formula	space group	method	average partial charge on rubidium by Bader partitioning [e]	average partial charge on technetium by Bader partitioning [e]	average partial charge on fluorine by Bader partitioning [e]
RbTc2F11	Ibam, no. 72	r2SCAN meta-GGA	0.95	2.72	-0.58